DFT results

compound & space group & method & result \\
\hline
Mg$_{17}$Eu$_{2}$ & P6$_{3}$/mmc, no. 194 & r2SCAN & avg. Bader charge (Eu) 1.12 e \\
τ-Al$_{2}$Ni$_{21}$B$_{6}$ & - & r2SCAN & avg. Bader charge (Ni) -0.10 e; avg. Bader charge (Al) 1.92 e; avg. Bader charge (B) -0.28 e \\
CsLi$_{3}$N$_{4}$O$_{12}$ & R32, no. 155 & r2SCAN & principal EFG component V$_{zz}$ at the Cs site -11.8 ×10²¹ V/m²; EFG asymmetry parameter η at the Cs site 0.00; Cs quadrupolar coupling constant C$_{Q}$ (absolute value) 0.980 MHz; highest NQR transition frequency for Cs 0.210 MHz; principal EFG component V$_{zz}$ at the Li site 0.06 ×10²¹ V/m²; EFG asymmetry parameter η at the Li site 0.11 \\
Na2SrTeI2 & Pmmn & r2SCAN+rVV10 & mean atomic volume 34.6 Å³ per atom \\
Pu$_{2}$Li$_{6}$O$_{7}$ & P$\bar{1}$, no. 2 & r2SCAN & splitting between the top valence band and the next same-spin band 0.06 eV \\
ZnCdTe$_{2}$ & P$\bar{4}$m2, no. 115 & r2SCAN & mean atomic volume 31.8 Å³ per atom \\
CdBaOS & P6$_{3}$mc, no. 186 & r2SCAN & lowest zone-center optical phonon frequency (negative if imaginary) 46.86 cm^-1; average electronic part of the relative permittivity 4.566; direction-averaged n(0) 2.137; Δn (n$_{e}$ − n$_{o}$) -0.176 \\
BiSn$_{4}$ & R$\bar{3}$m, no. 166 & r2SCAN+rVV10 & formation energy from the elements 0.21 eV per atom \\
Ga$_{6}$Au$_{2}$Pt & Immm, no. 71 & r2SCAN & DOS at E$_{F}$ with SOC 0.38 per eV per atom \\
AuBe5-type Ni$_{5}$Hf & - & r2SCAN & α$_{V}$/3 at 100 K 6.6 ppm/K; α$_{V}$/3 at 200 K 9.5 ppm/K; α$_{V}$/3 at 300 K 10.3 ppm/K; α$_{V}$/3 at 400 K 10.7 ppm/K; α$_{V}$/3 at 500 K 10.8 ppm/K; α$_{V}$/3 at 700 K 11.0 ppm/K \\
TiGeMoO$_{6}$ & P$\bar{3}$1c, no. 163 & r2SCAN+U & Ti RMS displacement per axis at 0 K 0.041 Å; Ge RMS displacement per axis at 0 K 0.034 Å; Mo RMS displacement per axis at 0 K 0.031 Å; O RMS displacement per axis at 0 K 0.052 Å \\
CuRh2Se4 & C2/m & r2SCAN & ε$_{2}$ at 3 eV excluding the intraband (Drude) term 11; ε$_{2}$ at 5 eV excluding the intraband (Drude) term 6.8 \\